Simulation summary

r2SCAN run on amorphous Ni50B34W10Ta6 (remark: a learned potential made the glass) finished: mass density (ρ) = 10.4 g/cc
r2SCAN+rVV10 run on SF4 (space group P-421m), no spin finished: calculated density = 2.39 g/cc, energy of cohesion = 3.09 eV/atom
r2SCAN run on hexagonal Mg2SnN (space group P6_3/mmc) finished: calculated density = 4.46 g/cc, energy above the lowest-energy combination of other phases = 58 meV per atom, energy of cohesion = 3.43 eV/atom, total DOS at the Fermi energy = 0.24 per eV per atom
r2SCAN run on tetragonal Ba2YNbO6 (space group I4/m) finished: calculated density = 6.08 g/cc; vs expt.: Ba2YNbO6 (Fm-3m): density = 6.11 g/cm³
r2SCAN run on Li2Ba3Pb5 (space group P4/mbm) finished: calculated density = 7.49 g/cc, energy above the lowest-energy combination of other phases = 21 meV per atom, energy of cohesion = 2.94 eV/atom, total DOS at the Fermi energy = 0.46 per eV per atom
PBEsol run on EuY2O4I (space group P4/mmm) finished: calculated density = 6.066 g/cc, mean distance to the closest neighbouring atom = 2.371 Å, lattice constant a = 3.938 Å, unit-cell edge length c = 9.193 Å, mean distance between the yttrium site and the 4 closest atoms = 2.155 Å
r2SCAN+rVV10 run on monoclinic InSnF7 (space group P2_1) finished: calculated density = 5.16 g/cc, energy above the lowest-energy combination of other phases = 9 meV per atom, energy of cohesion = 4.14 eV/atom
r2SCAN run on trigonal Sc2ZrN3 (space group P-3m1) finished: calculated density = 5.33 g/cc, energy above the lowest-energy combination of other phases = 11 meV per atom, energy of cohesion = 6.82 eV/atom, total DOS at the Fermi energy = 0.16 per eV per atom
r2SCAN run on rhombohedral YPdAl4Ge2 (space group R-3m) finished: calculated density = 4.80 g/cc, energy above the lowest-energy combination of other phases = -53 meV per atom, energy of cohesion = 4.40 eV/atom, total DOS at the Fermi energy = 0.19 per eV per atom
HSE06 run on Zn5HgS4Se2 (space group P3m1) finished: calculated density = 5.121 g/cc, mean distance to the closest neighbouring atom = 2.382 Å, lattice constant a = 3.952 Å, unit-cell edge length c = 19.51 Å, mean distance between the zinc site and the 4 closest atoms = 2.404 Å
optB86b-vdW run on tetragonal Y4PtSe3 (space group I4/mmm) finished: calculated density = 6.87 g/cc, energy above the lowest-energy combination of other phases = 38 meV per atom, total DOS at the Fermi energy = 0.96 per eV per atom
r2SCAN+U run on perovskite YVO3 (space group Pnma) finished: calculated density = 5.53 g/cc, energy above the lowest-energy combination of other phases = -48 meV per atom